In2Ga3AlAs6 [P-4m2] by WC -> volume of the unit cell (12 atoms) 299.9 Å³
Li4Cl3F [Pm-3m, #221] by r²SCAN+D3(BJ)-ATM -> volume of the unit cell (8 atoms) 116.6 Å³, volume per atom 14.58 Å³
CuSc2O4 [P4/ncc, #130] by HSE (remark: not the ground state) -> volume of the unit cell 313.6 Å³, number of atoms in the cell 28
BaLaNi2P2 [P-3m1] by GGA-PBEsol -> volume of the unit cell (6 atoms) 119.2 Å³, volume per atom 19.87 Å³
HgSbS2Cl [Pnma, #62] by PET-OMat-S+D3(BJ) (machine-learned potential) -> volume of the unit cell 470.0 Å³, number of formula units Z 4, volume per atom 23.50 Å³
InMnHf2 [P4/mmm, #123] by PET-OMat-S (machine-learned potential) -> volume of the unit cell (4 atoms) 75.60 Å³
fcc Hf by GGA-PBEsol -> volume of the unit cell (4 atoms) 85.93 Å³, volume per atom 21.48 Å³
Nb4W5 [P-3m1] by GGA-PBEsol -> volume of the unit cell 147.5 Å³, number of atoms in the cell 9
In6ZnSiN8 [P-42m, #111] by GFN1-xTB (tight binding) -> volume of the unit cell (Z = 1) 264.3 Å³
Co2Ni2Mo3Ta [Fmm2, #42] by r²SCAN -> volume of the unit cell 417.7 Å³, number of atoms in the cell 32
Co4MnTiSi2 [P4/mmm, #123] by GGA-PBE -> volume of the unit cell (Z = 1) 92.24 Å³
Zr2ScSb [Cmcm, #63] by r²SCAN+rVV10 -> volume of the unit cell (16 atoms) 371.5 Å³
RhLiCs2F6 [P-3m1, #164] by MS-B86bl -> volume of the unit cell (10 atoms) 193.4 Å³
PtThY2 [Pnma, #62] by r²SCAN -> volume of the unit cell (16 atoms) 462.1 Å³
Pu2ThCe3N6 [C2/m, #12] by r²SCAN -> volume of the unit cell (Z = 2) 389.8 Å³
CoMo2Ta3 [P4/mmm, #123] by HSE12 -> volume of the unit cell (6 atoms) 94.70 Å³